First-principles data

TaCoAs (Pnma) / r²SCAN / magnetic moment 0.79 μB/formula unit
MnVRbO6 (Imma) / LDA (remark: another spin order may be lower) / total magnetic moment 1.00 μB/formula unit
L10 IrNb / r²SCAN / net moment 0.00 μB/formula unit
RuFeSi2 (P21) / r²SCAN / total magnetic moment 0.00 μB/formula unit
PtNiY3 (P21/m) / r²SCAN / net magnetic moment 0.00 μB/formula unit
ErLiSe2 (R-3m) / r²SCAN (remark: other calculations of this phase find no net moment) / net moment 3.0 μB/formula unit
NaV(SO4)2 (C2/m) / r2SCAN+U / total spin moment 0.00 μB/formula unit
LaPSeS3 (P21/c) / r2SCAN+rVV10 / net magnetic moment per formula unit 0.00 μB